DFT results

Compound & Symmetry & Functional & Result \\
\hline
Mg$_4$CaBaAs$_4$ & Cmmm & PET-OMAD-S (machine-learned potential) & cell volume (20 atoms) 478.6 Å³ \\
Al$_2$ZnCuSi$_3$BN$_8$ & P-4 & HSE06 hybrid DFT & unit cell volume 149.9 Å³; number of formula units Z 1; volume per atom 9.370 Å³ \\